Compound & Symmetry & Theory & Result \\
\hline
La4RhGa & C2/c & r²SCAN & energy of formation -0.52 eV/atom \\
double perovskite Sr$_{2}$NiTeO$_{6}$ & C2/m, #12 & r2SCAN+U & log moment slope with log volume 0.02; hydrostatic bulk modulus 143 GPa \\